Computed values

| formula | space group | case | functional | remark | result |
|---|---|---|---|---|---|
| RhCo2FeN | P4/mmm, tetragonal | - | r2SCAN + spin-orbit coupling | - | orbital moments (spins along c, N) 0.004 μB; orbital moments (spins along a, Co) 0.059 μB |
| Sr2Pb2Cu3CmO8 | P2/m, monoclinic | - | r2SCAN shifted to the HSE06 gap | - | theoretical onset above band gap 0.04 eV; onset of direct absorption at 10 per μm 2.82 eV; direct absorption at 589 nm 0.00 per μm; efficiency of an ideal solar cell 0.5 μm thick by direct absorption 18.0 % |
| Ni2Ta | Fd-3m, cubic | - | PET-OMat-S (machine-learned potential) | - | lowest optical phonon at the zone centre (negative if imaginary) 81.51 cm⁻¹ |
| ZrBa6O8 | Fm-3m, cubic | electrons | r2SCAN + spin-orbit coupling | - | highest power factor over relaxation time (300 K) 11 ×10¹⁰ W/(m K² s); highest power factor over relaxation time (600 K) 37 ×10¹⁰ W/(m K² s); highest power factor over relaxation time (900 K) 66 ×10¹⁰ W/(m K² s) |
| Cd3Ir2Fe | P4/mmm, tetragonal | - | PBEsol | not the ground state | net moment 0.49 μB/atom |
| In16Co3Zr4 | P4/mmm, tetragonal | - | r²SCAN | - | reflectance (450 nm) 54 %; reflectance (550 nm) 52 %; reflectance (633 nm) 52 %; reflectance (650 nm) 53 % |
| wurtzite indium phosphide | - | [11-20]–[0001] shear strain: +4.5% | PBEsol | - | lowest optical phonon at the zone centre (negative if imaginary) 50.01 cm⁻¹ |
| PtYCd2 | Cmcm, orthorhombic | - | r2SCAN+SOC | - | theoretical band gap 0.00 eV |
| La2OSe2 | Cmc21, orthorhombic | - | r2SCAN+rVV10 | - | mean Bader charge (La) 1.94 e; mean Bader charge (O) -1.35 e; mean Bader charge (Se) -1.26 e |
| Sn4Ni3 | R-3m, rhombohedral | - | r²SCAN | - | plasma energy 6.2 eV; root mean square Fermi speed 0.87 ×10⁶ m/s; states of both spins at Fermi level 0.35 per eV per atom; electron phonon coupling lambda 0.24; transport electron phonon coupling 0.23; phonon energy below which half of the transport coupling lies 14 meV |
| TiMnO4 | P2/c, monoclinic | - | r2SCAN+U | - | mean electron mass 4.70 m_e |
| Li2ZrTeO6 | R3 | electrons | HSE06 + spin-orbit coupling | - | Seebeck coefficient at 600 K (doping 1e+18 per cm³) -646 μV/K; Seebeck coefficient at 600 K (doping 1e+19 per cm³) -448 μV/K; Seebeck coefficient at 600 K (doping 1e+20 per cm³) -255 μV/K; Seebeck coefficient at 600 K (doping 1e+21 per cm³) -96 μV/K |
| Zn5La6Si | Cmmm, orthorhombic | - | r²SCAN | - | mean Bader basin volume (La) 25.2 Å³; mean Bader basin volume (Zn) 26.8 Å³; mean Bader basin volume (Si) 31.0 Å³ |
| In2RaPo4 | I422, tetragonal | - | r2SCAN+rVV10 | - | mean electron mass 0.21 m_e |
| TmIn3(111) [Pm-3m]/HfSe2(0001) [P-3m1] contact | - | - | r2SCAN+rVV10 with HSE06 band edges | this method failed a lab check: a barrier's change between two metals on one substrate; 4f levels left out | electron barrier 0.184 eV; hole barrier 0.814 eV |
| PaScLiSe4 | Imma, orthorhombic | - | r2SCAN+rVV10 | - | mean electron mass 0.97 m_e |
| OsCa3Na3O8 | R-3m, rhombohedral | - | r²SCAN | - | cohesive energy with spin-orbit coupling 4.85 eV/atom |
| Ba6S5F | C2/m, monoclinic | - | r2SCAN+rVV10 | - | elastic constant (C46) 10.6 GPa |
| calcium cyanate | R3c, rhombohedral | - | r²SCAN | - | electron density of states mass 9.2 m_e; effective density of conduction states at 300 K 7e+20 per cm³; distance to the next conduction band 0.00 eV; hole mass 3.6 m_e; hole density of states mass 9.6 m_e; effective density of valence states at 300 K 7.5e+20 per cm³ |
| SnAlAgTe4 | I-4, tetragonal | - | PBEsol | doubtful | mean electronic relative permittivity 12.53; long-wavelength refractive index (mean over directions) 3.540 |
| PuLiRb2Br6 | P21/c, monoclinic | - | r2SCAN+rVV10 shifted to the HSE06 gap | - | refractive index at long wavelengths 1.71; electronic permittivity 2.94; refractive index at 589 nm 1.74; birefringence at long wavelengths 0.006; birefringence at 589 nm 0.006; Abbe number 42 |
| Zn2CdMgTe4(001) surface | I-42m, tetragonal | outermost layer half a layer of Zn, subsurface 2 Te, from the bulk band edges | HSE06 | - | surface ionization energy 5.69 eV |
| Pd4Cu3BaO12 | Im-3, cubic | - | r2SCAN+U | - | mean Bader charge (Ba) 1.57 e; mean Bader charge (Cu) 1.26 e; mean Bader charge (Pd) 1.48 e; mean Bader charge (O) -0.94 e |
| NiMnSc2 | P4/mmm, tetragonal | - | HSE06 | - | theoretical band gap 0.00 eV |